DFT results

With DFT (r2SCAN), we obtain for Ni7Rh (space group Fm-3m) a magnetic moment of 6.20 μB per formula unit.

With DFT (r2SCAN), we obtain for Ba3Mn4Cd2As4 (space group I4/mmm) a magnetic moment of 0.00 μB per formula unit.

With r2SCAN+U, we obtain for Mg14MnVO16 (space group P4/mmm) a magnetic moment of 0.00 μB per formula unit.

With r2SCAN+U, we obtain for Sr8Mn7VSe8O48 (space group P312) (remark: the magnetic order is undecided) a magnetic moment of 8.00 μB per formula unit.

With DFT (r2SCAN), we obtain for BaAu3Ga4 (space group P4/mmm) a magnetic moment of 0.00 μB per formula unit.

With DFT-PBE, we obtain for RuMn3Te8 (space group R-3) (remark: another spin order may be lower) a magnetic moment of 3.30 μB per formula unit.

With DFT (r2SCAN), we obtain for La6CdIn (space group R32) a magnetic moment of 0.00 μB per formula unit.

Calculations on CuZnSi2O6 (space group P3m1) with PBEsol+SOC (remark: another spin order may be lower) yield a magnetic moment of 1.00 μB per formula unit.

Calculations on Ca3Cu2O4Br2 (space group I4/mmm) with r2SCAN+rVV10 yield a magnetic moment of 0.00 μB per formula unit.

Calculations on Cr6N2AsP (space group I-42m) with DFT (LDA) yield a magnetic moment of 0.00 μB per formula unit.

Calculations on ZrVS4 (space group P-6m2) with PBE+D3(BJ) (remark: another spin order may be lower) yield a magnetic moment of 0.76 μB per formula unit.

With rev-vdW-DF2+SOC, we obtain for ScNiCoIn (space group F-43m) (remark: other calculations of this phase find no net moment) a magnetic moment of 0.85 μB per formula unit.

Calculations on Rb2Te5 (space group C2/m) with HSE06+D3 yield a magnetic moment of 0.00 μB per formula unit.

With DFT (r2SCAN), we obtain for Ta6WCo5 (space group Immm) (remark: not the ground state) a magnetic moment of 8.49 μB per formula unit.

Calculations on sodium aluminate (NaAlO2) (space group P3_121) with DFT (r2SCAN) yield a magnetic moment of 0.00 μB per formula unit.

Calculations on Th5AlSi2 (space group I4/mcm) with DFT (r2SCAN) (remark: the magnetic order is undecided) yield a magnetic moment of 0.51 μB per formula unit.

With DFT (r2SCAN), we obtain for K5Mo3Re8O31 (space group Amm2) (remark: the magnetic order is undecided) a magnetic moment of 1.26 μB per formula unit.

Calculations on Sc2CoAl (space group P4/mmm) with DFT-PBEsol (remark: another spin order may be lower) yield a magnetic moment of 0.54 μB per formula unit.

Calculations on MgCuZn2O4 (space group Cm) with DFT-PBEsol (remark: another spin order may be lower) yield a magnetic moment of 0.97 μB per formula unit.

With r2SCAN+rVV10, we obtain for Cu3VS3 (space group Cm) a magnetic moment of 0.08 μB per formula unit.

Calculations on VCo2Pt8 (space group C2/m) with DFT (r2SCAN) yield a magnetic moment of 4.20 μB per formula unit.

With DFT-PBEsol, we obtain for AgCu2MnSe4 (space group P1) (remark: another spin order may be lower) a magnetic moment of 2.08 μB per formula unit.

With r2SCAN+rVV10, we obtain for scandium oxyiodide (ScOI) (space group Pmmn) a magnetic moment of 0.00 μB per formula unit.

Calculations on CuMgGeO4 (space group Imma) with DFT (r2SCAN) yield a magnetic moment of 1.00 μB per formula unit.

With r2SCAN+U+rVV10, we obtain for CoMoF7 (space group P1) (remark: the magnetic order is undecided) a magnetic moment of 0.00 μB per formula unit.

Calculations on SrPr2Sc2O7 (space group I4/mmm) with DFT (r2SCAN) (remark: other calculations of this phase find no net moment) yield a magnetic moment of 4.00 μB per formula unit.

With hybrid DFT (HSE06), we obtain for GeSi (space group P63mc) a magnetic moment of 0.00 μB per formula unit.

With DFT-PBEsol, we obtain for Fe3CoNi8 (space group Pmmm) (remark: another spin order may be lower) a magnetic moment of 14.64 μB per formula unit.

Calculations on Rb2SiS3 (space group C2/m) with r2SCAN+rVV10 yield a magnetic moment of 0.00 μB per formula unit.

With optB86b-vdW, we obtain for lead dioxide (PbO2) (space group P-3m1) a magnetic moment of 0.00 μB per formula unit.

With RPBE, we obtain for triiron aluminide (Fe3Al) (space group Fm-3m) a magnetic moment of 6.26 μB per formula unit.

Calculations on DyAg2In (space group Fm-3m) with DFT (r2SCAN) (remark: 4f moments left out) yield a magnetic moment of 0.00 μB per formula unit.